Calculated properties

[r2SCAN meta-GGA] Ni6AlB2 (Immm): plasma energy ħω_p = 2.71 eV, RMS Fermi velocity = 2.61 ×10⁵ m/s, ρ·λ = 18.8 ×10⁻¹⁶ Ω m², ħω_p,min = 2.27 eV, ħω_p (max) = 2.94 eV, product of resistivity and electron mean free path along the most favourable axis = 16.6 ×10⁻¹⁶ Ω m²
[r²SCAN+U] Np1 O6 Rb2 Zr1 (Fm-3m): total magnetic moment per atom = 0.00 μB/atom